Simulation summary

r2SCAN predicts that D022 TaPd₃ has a phonon cut-off frequency ν_max of 232 cm-1, an average phonon frequency ⟨ω⟩ of 144 cm-1, a Debye temperature θD from the average phonon frequency of 276 K, a largest gap in the phonon spectrum of 0 cm-1, a ZPE of 26.7 meV per atom and a specific heat at constant volume at 298 K of 0.191 J/(g K).